{"compound": "NbZn2Tl", "space_group": "P4/mmm", "method": "DFT (LDA)", "conventional cell volume [Å³]": 64.94, "number of atoms in the cell": 4}
{"compound": "CaAu2Si2", "space_group": "I4/mmm", "method": "SCAN", "unit cell volume [Å³]": 183.8, "number of formula units Z": 2, "volume per atom [Å³]": 18.38}
{"compound": "LaY2Ni", "space_group": "P4/mmm", "method": "DFT (r2SCAN)", "conventional cell volume (Z = 1) [Å³]": 108.9, "volume per atom [Å³]": 27.23}
{"compound": "Ta5VNi2", "space_group": "P-4m2", "method": "DFT (r2SCAN)", "unit cell volume [Å³]": 125.3, "number of atoms in the cell": 8}
{"compound": "MgCl2", "space_group": "Fm-3m", "method": "rVV10", "unit-cell volume (Z = 4) [Å³]": 256.6}
{"compound": "Sn2Ge3Se6", "space_group": "C2", "method": "DFT (PBEsol)", "volume of the unit cell [Å³]": 527.7, "number of atoms in the cell": 22, "volume per atom [Å³]": 23.99}
{"compound": "SO2", "space_group": "Aea2", "method": "optB88-vdW", "volume of the unit cell (12 atoms) [Å³]": 206.2}
{"compound": "BiSb3P4S4", "space_group": "P1", "method": "optB88-vdW", "cell volume (Z = 1) [Å³]": 334.8}
{"compound": "K2HfIrO6", "space_group": "Fm-3m", "method": "DFT (r2SCAN)", "unit cell volume (40 atoms) [Å³]": 509.6}
{"compound": "Cu2MgSe2", "space_group": "P-3m1", "method": "DFT (r2SCAN)", "cell volume (Z = 1) [Å³]": 88.90, "volume per atom [Å³]": 17.78}
{"compound": "Mg2V2O7", "space_group": "C2/m", "method": "MS2", "conventional cell volume [Å³]": 265.9, "number of atoms in the cell": 22}
{"compound": "Nb2MnB2", "space_group": "P4/mbm", "method": "DFT (r2SCAN)", "unit cell volume (10 atoms) [Å³]": 115.2}
{"compound": "PbMgS2", "space_group": "P3m1", "method": "DFT (LDA)", "unit cell volume [Å³]": 108.1, "number of atoms in the cell": 4}
{"compound": "CaMg7", "space_group": "Fm-3m", "method": "DFT (r2SCAN)", "cell volume V (32 atoms) [Å³]": 803.5, "volume per atom [Å³]": 25.11}
{"compound": "Au2BC2", "space_group": "I4/mmm", "method": "DFT (PBE)", "cell volume (Z = 2) [Å³]": 145.6, "volume per atom [Å³]": 14.56}
{"compound": "SrCaRu4Ga10", "space_group": "C2/m", "method": "HISS", "cell volume [Å³]": 578.8, "number of formula units Z": 2}
{"compound": "AlCo", "space_group": "P4/nmm", "method": "PET-OMat-S (machine-learned potential)", "unit cell volume (Z = 2) [Å³]": 49.99}
{"compound": "Zr2Mo2C3", "space_group": "R-3m", "method": "hybrid DFT (HSE06)", "cell volume (hexagonal axes, 21 atoms) [Å³]": 262.3}
{"compound": "Ir2InSi2", "space_group": "I4/mmm", "method": "DFT (r2SCAN)", "conventional cell volume [Å³]": 163.6, "number of atoms in the cell": 10}
{"compound": "Pb4AsSbBr2", "space_group": "P2/m", "method": "vdW-DF2", "volume of the conventional unit cell (8 atoms) [Å³]": 289.6}
{"compound": "PdNi", "space_group": "P-3m1", "method": "DFT (PBE)", "unit-cell volume (Z = 2) [Å³]": 53.54}
{"compound": "ε-Au3In", "method": "DFT (r2SCAN)", "unit cell volume (Z = 2) [Å³]": 147.1}
{"compound": "KCu4AsS4", "space_group": "P21", "method": "revPBE+D3", "volume of the conventional unit cell (Z = 2) [Å³]": 363.8}
{"compound": "V3WC4", "space_group": "Pm-3m", "method": "DFT (PBEsol)", "unit cell volume [Å³]": 73.44, "number of formula units Z": 1}
{"compound": "Sc3ZnS", "space_group": "Cmcm", "method": "DFT (PBEsol)", "cell volume V (Z = 4) [Å³]": 387.4}
{"compound": "AsNbO4", "space_group": "Cmc21", "method": "DFT (r2SCAN)", "cell volume (24 atoms) [Å³]": 314.1}
{"compound": "MnN", "space_group": "I4/m", "method": "MACE-MPA-0 (machine-learned potential)", "unit-cell volume [Å³]": 175.9, "number of atoms in the cell": 16}
{"compound": "NaYbSe2", "space_group": "P63/mmc", "method": "DFT (PBEsol)", "cell volume V [Å³]": 195.6, "number of atoms in the cell": 8}
{"compound": "Ba2Zn4BiP3", "space_group": "C222", "method": "HSEsol", "unit cell volume (Z = 2) [Å³]": 435.6, "volume per atom [Å³]": 21.78}
{"compound": "chalcopyrite BeSiN2", "method": "r2SCAN+rVV10", "cell volume [Å³]": 132.6, "number of atoms in the cell": 16}
{"compound": "W2B", "space_group": "I4/mcm", "method": "DFT (r2SCAN)", "cell volume [Å³]": 147.1, "number of formula units Z": 4}
{"compound": "PdPbCl6", "space_group": "R-3m", "method": "DFT (LDA)", "remark": "doubtful: it relaxed to a cell whose proportions differ from the given one's by over 8%", "volume of the unit cell (hexagonal axes) [Å³]": 531.4, "number of atoms in the cell": 24}